First-principles data

monoclinic BiSAt (P2_1/m) was studied in DFT-PBEsol, where its unit cell volume equals 215.6 Å³ and its number of formula units Z equals 2.

Within rev-vdW-DF2, LuCuP2Se6 (P-31c) is found to have a volume of the conventional unit cell of 478.6 Å³ and a number of formula units Z of 2.

Within DFT (LDA), orthorhombic PbZnSSe (Amm2) is found to have a unit-cell volume of 175.0 Å³ and a number of atoms in the cell of 8.

tetragonal ZrTaN (P4/nmm) was studied in r2SCAN+rVV10, where its unit-cell volume equals 86.16 Å³ and its number of formula units Z equals 2.

Within rVV10, 1T-manganese diselenide is found to have a volume of the conventional unit cell (Z = 1) of 63.39 Å³.

Within SevenNet-0 (machine-learned potential), trigonal ThHf2O6 (P-31m) is found to have a cell volume V (9 atoms) of 128.2 Å³.

Within DFT-PBEsol, rhombohedral Nb4Ru (R-3m) is found to have a unit cell volume (hexagonal axes, Z = 3) of 247.9 Å³.

Within r2SCAN+rVV10, hexagonal Pt3Zn (P-6m2) is found to have a cell volume V (Z = 1) of 59.08 Å³.

Nb2WMoC4 (P3m1) was studied in DFT-PBEsol, where its conventional cell volume equals 85.97 Å³ and its number of formula units Z equals 1.

monoclinic CuAlSi2P4 (Pc) was studied in DFT-HSE06, where its volume of the conventional unit cell (16 atoms) equals 297.0 Å³.

orthorhombic Mg3PAs (Pmm2) was studied in r2SCAN+D3(BJ), where its conventional cell volume (5 atoms) equals 111.6 Å³.

Within DFT-PBEsol, monoclinic potassium nitrite (C2) is found to have a unit cell volume of 145.4 Å³ and a number of formula units Z of 2.

Within PET-OMAD-S (machine-learned potential), cubic cesium hafnium bromide is found to have a conventional cell volume (Z = 4) of 1253 Å³.

hexagonal Ta2NbN3 (P-6) was studied in DFT-PBEsol, where its cell volume equals 67.49 Å³, its number of atoms in the cell equals 6 and its volume per atom equals 11.25 Å³.

triclinic K2AsPH2 (P1) was studied in DFT-PBEsol, where its volume of the unit cell (Z = 1) equals 152.7 Å³ and its volume per atom equals 25.45 Å³.

Within DFT-HSE06, orthorhombic WRh2Ni (Amm2) is found to have a volume of the conventional unit cell (Z = 4) of 210.5 Å³.

monoclinic lanthanum ditelluride (P2_1/c) was studied in DFT-PBEsol, where its unit-cell volume equals 369.1 Å³, its number of formula units Z equals 4 and its volume per atom equals 30.76 Å³.

monoclinic MgSc8(SH)6S10 (C2) was studied in DFT-r2SCAN, where its unit cell volume (62 atoms) equals 1242 Å³.

Within DFT-PBEsol, trigonal Cu2Al3 (P-3m1) is found to have a unit cell volume of 72.43 Å³ and a number of formula units Z of 1.

Within DFT-HSE06, orthorhombic Bi12NiGa11O48 (Cmmm) is found to have a conventional cell volume (Z = 2) of 1673 Å³ and a volume per atom of 11.62 Å³.

monoclinic Fe2Cu4SeS3 (Cm) was studied in DFT-r2SCAN, where its unit cell volume (20 atoms) equals 273.1 Å³ and its volume per atom equals 13.65 Å³.

orthorhombic Cs2AgBi (Cmcm) was studied in PET-MAD-S 1.6 (machine-learned potential), where its conventional cell volume equals 701.8 Å³, its number of atoms in the cell equals 16 and its volume per atom equals 43.86 Å³.

rhombohedral Mg2ZrTiO6 (R3) was studied in DFT-r2SCAN, where its unit cell volume (hexagonal axes) equals 649.2 Å³ and its number of atoms in the cell equals 60.

Within DFT-r2SCAN, tetragonal LaY2MgCo (P4/mmm) is found to have a unit-cell volume of 147.5 Å³ and a number of atoms in the cell of 5.